First-principles data

Task: estimate the r²SCAN result for Zr₃Ga₂ (P4/mbm, tetragonal).
Answer: spin polarisation of the current, negative for the minority spin 0.0 %, lowest plasma frequency of any direction 2.08 eV, highest plasma frequency of any direction 2.46 eV, resistivity times mean free path 24.4 10⁻¹⁶ Ω m², resistivity times mean free path, along the best axis 21.9 10⁻¹⁶ Ω m² and resistivity times mean free path, along the worst axis 31.8 10⁻¹⁶ Ω m²

Task: estimate the r²SCAN result for Zr₁₃Ni₃Cu₁₇Al (P1, triclinic).
Answer: spin polarisation of the current, negative for the minority spin 0.0 %, lowest plasma frequency of any direction 1.22 eV, highest plasma frequency of any direction 1.62 eV, resistivity times mean free path 34.3 10⁻¹⁶ Ω m², resistivity times mean free path, along the best axis 27.9 10⁻¹⁶ Ω m² and resistivity times mean free path, along the worst axis 43.9 10⁻¹⁶ Ω m²

Q: What does PBEsol give for NbNi2Ir (Pmmn)?
A: The spin polarisation of the current, negative for the minority spin is 0.0 % and the ratio of the highest to the lowest plasma frequency is 1.02.

Task: estimate the r²SCAN result for NaMo₆S₈ (R3̄, rhombohedral).
Answer: spin polarisation of the current, negative for the minority spin 0.0 %, lowest plasma frequency of any direction 1.64 eV, highest plasma frequency of any direction 2.06 eV, resistivity times mean free path 33.4 10⁻¹⁶ Ω m², resistivity times mean free path, along the best axis 25.9 10⁻¹⁶ Ω m² and resistivity times mean free path, along the worst axis 39.1 10⁻¹⁶ Ω m²

Task: estimate the r²SCAN+rVV10 result for Ca₃Tl₅ (Cmcm, orthorhombic).
Answer: spin polarisation of the current, negative for the minority spin 0.0 %, root-mean-square Fermi velocity 5.56 10⁵ m/s, lowest plasma frequency of any direction 3.31 eV, resistivity times mean free path 26.1 10⁻¹⁶ Ω m², resistivity times mean free path, along the best axis 25.5 10⁻¹⁶ Ω m² and resistivity times mean free path, along the worst axis 27.3 10⁻¹⁶ Ω m²

Task: estimate the r²SCAN result for SrZnSi (P6₃/mmc, hexagonal).
Answer: spin polarisation of the current, negative for the minority spin 0.0 %

Q: What does r²SCAN give for Y₅Pt₃ (P4/ncc, tetragonal)?
A: The spin polarisation of the current, negative for the minority spin is 20 %, the lowest plasma frequency of any direction is 1.87 eV, the highest plasma frequency of any direction is 2.58 eV, the resistivity times mean free path is 29.0 10⁻¹⁶ Ω m², the resistivity times mean free path, along the best axis is 21.4 10⁻¹⁶ Ω m² and the resistivity times mean free path, along the worst axis is 35.3 10⁻¹⁶ Ω m².

Task: estimate the r²SCAN result for V₂Al (I4/mmm, tetragonal).
Answer: spin polarisation of the current, negative for the minority spin 0.0 %, lowest plasma frequency of any direction 1.53 eV, highest plasma frequency of any direction 4.40 eV, resistivity times mean free path 11.1 10⁻¹⁶ Ω m², product of resistivity and mean free path along the best axis 7.8 10⁻¹⁶ Ω m² and resistivity times mean free path, along the worst axis 65.9 10⁻¹⁶ Ω m²

Q: What does r²SCAN+rVV10 give for Nb₃P₂Te₂ (R3̄m, rhombohedral)?
A: The spin polarisation of the current, negative for the minority spin is 0.0 %, the root-mean-square Fermi velocity is 4.25 10⁵ m/s, the lowest plasma frequency of any direction is 1.27 eV, the resistivity times mean free path is 24.3 10⁻¹⁶ Ω m², the resistivity times mean free path, along the best axis is 17.6 10⁻¹⁶ Ω m² and the resistivity times mean free path, along the worst axis is 97.2 10⁻¹⁶ Ω m².

Task: estimate the r²SCAN+rVV10 result for La₃ZrSb₅ (P6₃/mcm, hexagonal).
Answer: spin polarisation of the current, negative for the minority spin 0.0 %, root-mean-square Fermi velocity 4.98 10⁵ m/s, lowest plasma frequency of any direction 1.77 eV, resistivity times mean free path 34.5 10⁻¹⁶ Ω m², resistivity times mean free path, along the best axis 18.5 10⁻¹⁶ Ω m² and resistivity times mean free path, along the worst axis 61.1 10⁻¹⁶ Ω m²

Task: estimate the r²SCAN result for MnNiSbAs (P3m1, trigonal).
Answer: spin polarisation of the current, negative for the minority spin 0.0 %, lowest plasma frequency of any direction 3.42 eV, highest plasma frequency of any direction 4.35 eV, resistivity times mean free path 15.5 10⁻¹⁶ Ω m², resistivity times mean free path, along the best axis 14.0 10⁻¹⁶ Ω m² and resistivity times mean free path, along the worst axis 20.1 10⁻¹⁶ Ω m²

Q: What does r²SCAN+rVV10 give for Sr₃Pt₂Bi₂I (P6₃/mmc, hexagonal)?
A: The spin polarisation of the current, negative for the minority spin is 0.0 %, the root-mean-square Fermi velocity is 4.64 10⁵ m/s, the lowest plasma frequency of any direction is 0.41 eV, the resistivity times mean free path is 39.1 10⁻¹⁶ Ω m², the resistivity times mean free path, along the best axis is 26.9 10⁻¹⁶ Ω m² and the resistivity times mean free path, along the worst axis is 428.3 10⁻¹⁶ Ω m².

Task: estimate the r²SCAN result for TiO (Pm-3m).
Answer: spin polarisation of the current, negative for the minority spin 7 %, lowest plasma frequency of any direction 3.78 eV, highest plasma frequency of any direction 3.78 eV, resistivity times mean free path 12.6 10⁻¹⁶ Ω m², resistivity times mean free path, along the best axis 12.6 10⁻¹⁶ Ω m² and resistivity times mean free path, along the worst axis 12.6 10⁻¹⁶ Ω m²

Q: What does r²SCAN+rVV10 give for Ti₃Mo₃Ge₂ (R32, rhombohedral)?
A: The spin polarisation of the current, negative for the minority spin is 4 %, the Fermi velocity is 2.12 10⁵ m/s, the lowest plasma frequency of any direction is 2.46 eV, the resistivity times mean free path is 18.3 10⁻¹⁶ Ω m², the resistivity times mean free path, along the best axis is 16.8 10⁻¹⁶ Ω m² and the resistivity times mean free path, along the worst axis is 19.1 10⁻¹⁶ Ω m².

Task: estimate the r²SCAN+rVV10 result for Sr₂Pd₂In (C2/c, monoclinic).
Answer: spin polarisation of the current, negative for the minority spin 0.0 %, root-mean-square Fermi velocity 4.51 10⁵ m/s, lowest plasma frequency of any direction 2.05 eV, resistivity times mean free path 38.5 10⁻¹⁶ Ω m², resistivity times mean free path, along the best axis 25.8 10⁻¹⁶ Ω m² and resistivity times mean free path, along the worst axis 55.4 10⁻¹⁶ Ω m²

Task: estimate the r²SCAN result for Ba₄AlSi₃ (Amm2, orthorhombic).
Answer: spin polarisation of the current, negative for the minority spin 0.0 %, lowest plasma frequency of any direction 0.69 eV, highest plasma frequency of any direction 2.10 eV, resistivity times mean free path 58.2 10⁻¹⁶ Ω m², resistivity times mean free path, along the best axis 35.3 10⁻¹⁶ Ω m² and resistivity times mean free path, along the worst axis 254.9 10⁻¹⁶ Ω m²